r2SCAN0 gives SnGeTe3 in #14 a calculated smallest direct gap of 1.536 eV.

DFT-r2SCAN predicts that Rb2CrO4 in #62 has a field gradient Vzz (Cr) of -0.47 ×10²¹ V/m², a field gradient's asymmetry (Cr) of 0.88, a quadrupole coupling size (Cr) of 1.70 MHz and a highest NQR line (Cr) of 0.953 MHz.

HISS gives the neutral calcium self-interstitial in Ca2Ir4ZnP3 in #115 (30-atom cell) a density of states within about 0.4 eV of the Fermi level of 0.219 states/eV per atom.

r2SCAN shifted to the HSE06 gap with spin–orbit coupling gives BiSiTe3 in P-31m a refractive index at long wavelengths of 4.17, an electronic permittivity of 17.4, a refractive index at 589 nm of 4.36, a birefringence at long wavelengths of 0.538, a birefringence at 589 nm of 0.509 and an onset of direct absorption at 1 per μm of 0.74 eV.

DFT-r2SCAN gives NbMoB3 in Cmcm a mean Bader charge (Nb) of 1.45 e, a mean Bader charge (Mo) of 0.75 e and a mean Bader charge (B) of -0.73 e.

r2SCAN shifted to the HSE06 gap gives Gd3InS6 in #58 a refractive index at long wavelengths of 2.70, an electronic permittivity of 7.27, a refractive index at 589 nm of 2.96, a birefringence at long wavelengths of 0.073, a birefringence at 589 nm of 0.154 and an onset of direct absorption at 1 per μm of 2.39 eV.

DFT-HSE06 gives ZnSnN2 in P-4m2 a calculated least direct gap of 1.10 eV.

r2SCAN+D3(BJ) predicts that monoclinic benzene (C6H6) (remark: doubtful) has a hole mass (harmonic mean over directions) of 2.536 m_e.